Simulation summary

With r2SCAN, we obtain for Co2WAl [P4/mmm] a DOS at the Fermi level (SOC included) of 0.31 per eV per atom and a cohesion energy calculated with SO coupling of 5.31 eV atom⁻¹.

Calculations on NiPtGa2 [C2/m] with r2SCAN yield a DOS at the Fermi level (SOC included) of 0.41 per eV per atom.

Calculations on ScZnGaSn [Pmmm] with r2SCAN yield a DOS at the Fermi level (SOC included) of 0.41 per eV per atom.

With r2SCAN+rVV10, we obtain for Sn4AsSe6 [Cc] a DOS at the Fermi level (SOC included) of 0.39 per eV per atom.